Simulation summary

[r²SCAN] Ba4Y2Cu7O15 in Cmmm: convex hull distance ΔE_hull = 4 meV atom⁻¹, crystal binding energy relative to isolated atoms = 5.05 eV atom⁻¹, density of states at the Fermi energy = 0.18 per eV per atom, Sommerfeld constant without mass enhancement = 11.5 mJ/(mol K²), crystallographic density Dx = 6.28 g/cm³
[r²SCAN] TiCo2Pd in P4/mmm: convex hull distance ΔE_hull = 60 meV atom⁻¹, crystal binding energy relative to isolated atoms = 4.85 eV atom⁻¹, density of states at the Fermi energy = 0.48 per eV per atom, Sommerfeld constant without mass enhancement = 4.56 mJ/(mol K²), crystallographic density Dx = 8.79 g/cm³
[r²SCAN] Sr2CaAl9 in R-3m: convex hull distance ΔE_hull = 65 meV atom⁻¹, crystal binding energy relative to isolated atoms = 3.39 eV atom⁻¹, density of states at the Fermi energy = 0.41 per eV per atom, Sommerfeld constant without mass enhancement = 11.5 mJ/(mol K²), crystallographic density Dx = 2.95 g/cm³
[r²SCAN] Ca8Rh2Pd in Cm: convex hull distance ΔE_hull = 71 meV atom⁻¹, crystal binding energy relative to isolated atoms = 3.18 eV atom⁻¹, density of states at the Fermi energy = 0.61 per eV per atom, Sommerfeld constant without mass enhancement = 15.8 mJ/(mol K²), crystallographic density Dx = 3.22 g/cm³
[r²SCAN] AgZn3Ga12 in C2/m: convex hull distance ΔE_hull = 133 meV atom⁻¹, crystal binding energy relative to isolated atoms = 2.46 eV atom⁻¹, density of states at the Fermi energy = 0.33 per eV per atom, Sommerfeld constant without mass enhancement = 12.3 mJ/(mol K²), crystallographic density Dx = 6.75 g/cm³
[r²SCAN] Pd4Sb in I4/m: convex hull distance ΔE_hull = 15 meV atom⁻¹, crystal binding energy relative to isolated atoms = 4.13 eV atom⁻¹, density of states at the Fermi energy = 0.46 per eV per atom, Sommerfeld constant without mass enhancement = 5.40 mJ/(mol K²), crystallographic density Dx = 11.41 g/cm³, formation energy E_f calculated with spin–orbit coupling (SOC) = -0.337 eV atom⁻¹
[r²SCAN] Ca3NiGa2 in Pnma: convex hull distance ΔE_hull = 49 meV atom⁻¹, crystal binding energy relative to isolated atoms = 3.16 eV atom⁻¹, density of states at the Fermi energy = 0.73 per eV per atom, Sommerfeld constant without mass enhancement = 10.38 mJ/(mol K²), crystallographic density Dx = 3.50 g/cm³
[r²SCAN] Ce2MnCoSb2O2 in Pm: convex hull distance ΔE_hull = 46 meV atom⁻¹, crystal binding energy relative to isolated atoms = 5.19 eV atom⁻¹, density of states at the Fermi energy = 0.44 per eV per atom, Sommerfeld constant without mass enhancement = 8.24 mJ/(mol K²), crystallographic density Dx = 6.99 g/cm³, formation energy E_f calculated with spin–orbit coupling (SOC) = -1.861 eV atom⁻¹
[r²SCAN] Ti5Sn2N3 in R-3m: convex hull distance ΔE_hull = 26 meV atom⁻¹, crystal binding energy relative to isolated atoms = 5.73 eV atom⁻¹, density of states at the Fermi energy = 0.67 per eV per atom, Sommerfeld constant without mass enhancement = 15.7 mJ/(mol K²), crystallographic density Dx = 6.48 g/cm³, formation energy E_f calculated with spin–orbit coupling (SOC) = -1.303 eV atom⁻¹
[r²SCAN] Zr2WZn in P4/mmm: convex hull distance ΔE_hull = 131 meV atom⁻¹, crystal binding energy relative to isolated atoms = 5.29 eV atom⁻¹, density of states at the Fermi energy = 0.83 per eV per atom, Sommerfeld constant without mass enhancement = 7.88 mJ/(mol K²), crystallographic density Dx = 9.55 g/cm³, formation energy E_f calculated with spin–orbit coupling (SOC) = -0.069 eV atom⁻¹
[r²SCAN] Zr3NbPd2 in P4/mmm: convex hull distance ΔE_hull = 83 meV atom⁻¹, crystal binding energy relative to isolated atoms = 5.68 eV atom⁻¹, density of states at the Fermi energy = 0.90 per eV per atom, Sommerfeld constant without mass enhancement = 12.78 mJ/(mol K²), crystallographic density Dx = 8.36 g/cm³
[r²SCAN+U] Sr3CrNb2O9 in P-3m1: convex hull distance ΔE_hull = 14 meV atom⁻¹, density of states at the Fermi energy = 0.14 per eV per atom, Sommerfeld constant without mass enhancement = 5.1 mJ/(mol K²), crystallographic density Dx = 5.68 g/cm³